Computed values

| Compound | Space group | Method | Mass density [g/cc] | Energy relative to competing phases [meV/atom] | Cohesive energy per atom [eV per atom] | expt. |
|---|---|---|---|---|---|---|
| tellurium(VI) oxide (TeO3) | No. 204 | r2SCAN+rVV10 | 6.09 | 48 | 3.73 | TeO3 (R-3c): density 5.1 g/cm³ |